DFT results

[DFT-r2SCAN] Na2SrHgSb2 (Pmc21): ΔEf = -0.7 eV atom⁻¹